First-principles data

When Mn2AuTe6 (Pbca) is calculated with r2SCAN, the volume is 28 Å³ per atom.
When glassy S-Sb-Se-Ge (27 at.% Sb, 18 at.% Se and 5 at.% Ge, balance S) is calculated with r2SCAN+rVV10 (remark: a learned potential made the glass), the harmonic heat capacity (100 K) is 0.234 J/(g K), the harmonic heat capacity (150 K) is 0.288 J/(g K), the harmonic heat capacity (200 K) is 0.318 J/(g K), the harmonic heat capacity (250 K) is 0.335 J/(g K), the harmonic heat capacity (300 K) is 0.346 J/(g K) and the harmonic heat capacity (400 K) is 0.357 J/(g K).
We ran r2SCAN+rVV10 with HSE06 band edges on P4bm Ba2TiSi2O8(110) on R-3m CaCN2(11-20) and found that its valence offset (film less substrate) is -2.60 eV and its conduction offset (film less substrate) is -1.59 eV.
When tetragonal LaCo4Ge6 (No. 121) is calculated with PBEsol+DMFT at 600 K with a fixed double counting, the magnetic ions' share of the states at the poorer edge of the gap by DMFT, taken as 0 if there is no gap or a wide band sets it is 0.00 %.
When tetragonal NbFeIrPt (No. 119) is calculated with r2SCAN, the mean Bader basin volume (Nb) is 11.9 Å³, the mean Bader basin volume (Fe) is 10.8 Å³, the mean Bader basin volume (Ir) is 18.3 Å³ and the mean Bader basin volume (Pt) is 18.1 Å³.
We ran r2SCAN+rVV10 on hexagonal CdSe and found that its mean linear thermal expansion (1300 K) is 3.6 ppm/K.
When cubic Ni2FeO4 (No. 227) is calculated with r2SCAN+U, the magnetisation is 0.33 T and the spin polarisation at Fermi level is -100 %.
We ran r2SCAN+rVV10 on tetragonal La3RuTe2 (No. 139) and found that its resistivity times mean free path along worst axis is 141 ×10⁻¹⁶ Ω m².